Crystal & Symmetry & Method & Remark & Result \\
\hline
TaRuNiAl intermetallic & P4mm, No. 99 & r2SCAN & - & unit cell volume (4 atoms) 55.75 Å³ \\
lanthanum platinum arsenide (LaPt2As) & I-42d, No. 122 & PBEsol & - & unit cell volume 381.8 Å³; number of atoms in the cell 16 \\
ScZn3 & Fm-3m & HISS & - & conventional cell volume 256.5 Å³; number of formula units Z 4 \\
Rb2BiPaO6 & Fm-3m & r2SCAN & - & volume of the unit cell 633.2 Å³; number of atoms in the cell 40 \\
YHf4Co5 intermetallic & P4/mmm, No. 123 & r2SCAN & - & unit cell volume 159.2 Å³; number of formula units Z 1; volume per atom 15.92 Å³ \\
yttrium rhodium silicide (Y4Rh4Si7) & Imm2, No. 44 & r2SCAN & - & conventional cell volume (Z = 2) 540.9 Å³; volume per atom 18.03 Å³ \\
europium vanadium oxide (Eu2VO4) & I4/mmm, No. 139 & r2SCAN & - & cell volume V (14 atoms) 179.6 Å³ \\
Sc2In3YN6 & C2/m & r2SCAN+D3(BJ) & - & cell volume (24 atoms) 297.8 Å³ \\
Al3Rh2 & P-3m1 & TM & - & volume of the conventional unit cell 75.97 Å³; number of atoms in the cell 5 \\
magnesium manganese zinc germanide (MgMn2ZnGe2) & P4mm, No. 99 & r2SCAN & - & volume of the unit cell 99.90 Å³; number of formula units Z 1 \\
C34H54Te2 & P-1, No. 2 & rVV10 & doubtful: the cell isn't fully relaxed & unit cell volume (Z = 1) 759.9 Å³ \\
SnO2 & P1 & r2SCAN & - & volume of the conventional unit cell (12 atoms) 329.8 Å³ \\